r2SCAN+D3(BJ) gives Bi2S3 (R-3m) (+1.5% biaxial strain in the (0001) plane) a lowest optical phonon at the zone centre (negative if imaginary) of 40.24 cm⁻¹.

DFT-PBE gives TiWC (P3m1) a formation energy of -0.50 eV/atom.

rigid-ion Morse (force field) predicts that cuprite (cuprous oxide) (+1.5% axial strain in the [001] direction) has a lowest optical phonon at the zone centre (negative if imaginary) of -36.90 cm⁻¹.

DFT-PBEsol predicts that HfBa2O4 (I4/mmm) has a bulk modulus of 123 GPa.